DFT results

With r²SCAN, we obtain for Ni7Mg3As4 (space group C2/m) a bulk elastic modulus of 131 GPa.
With GGA-PBEsol, we obtain for Pt2Co3Fe3 (space group Fmmm) a formation energy from the elements of -0.1 eV per atom.
With r2SCAN+rVV10, we obtain for C26H20B2Cl2N4O4 (space group P-1) a hole mass along an axis tilted 11° from [011] of 1.9 m₀, a hole mass along an axis tilted 7° from [11−1] of 8.5 m₀ and a hole effective mass m_h* at 27° from [100] of 10 m₀.
Calculations on L11 CuNi (space group R-3m) with PBEsol+DMFT at 600 K with a fixed double counting, paramagnetic yield a DMFT bandgap E_g in the PM phase of 0.0 eV, a m*/m_band (DMFT) of 1.81, a Sommerfeld coefficient γ per formula unit from DMFT of 7.8 mJ/(mol K²), a maximum DMFT instantaneous local moment √⟨m_z²⟩ of 1.00 μB and a largest PM-state long-lived site magnetic moment along one axis calculated with DMFT of 0.22 μB.
Calculations on BAsO3 (space group P-1) with r2SCAN+rVV10 yield a Pugh ratio (K/G) of 1.50, a longitudinal speed of sound of 3.75 km s⁻¹, a transverse acoustic velocity of 2.22 km s⁻¹, an average speed of sound of 2.46 km s⁻¹, a Debye temperature T_D of 317 K and a minimum lattice contribution to the thermal conductivity of 0.85 W/m·K.
Calculations on Ba2H2O2ClBr (space group P3m1) with OFR2 yield an effective mass of electrons of 0.41 m₀.
Calculations on Nb4TiTaGe4 (space group P4/m) with GGA-PBEsol yield a density of electronic states g(E) within roughly 0.2 eV on either side of the Fermi level of 0.559 states/eV per atom.
Calculations on NH4Ho(SO4)2·H2O (space group P21/c) with r²SCAN yield a m_e* along b of 0.55 m₀, an effective electron mass in the a direction of 0.55 m₀ and a m_e* (⊥ ab) of 0.56 m₀.